Simulation summary

At the HSE06+BSE level, TiO2-II (space group Pbcn) shows an E_B of the lowest-lying direct exciton of 0.340 eV, a photon energy of the first optically allowed exciton resonance of 3.854 eV and a n(589 nm) with excitonic effects of 2.759. As measured, TiO2 (phase not stated) has a refractive index of 2.71 (polymorph). As measured, TiO2 (rutile, P42/mnm) has an exciton binding energy of 4 meV (1.6 K, approximate, 1s exciton peak below main edge, wavelength-modulated optical absorption).

At the DFT-r2SCAN level, Au6CuCa3Ge4 (space group Imm2) shows a density of states at the Fermi energy including spin-orbit interaction of 0.34 per eV per atom.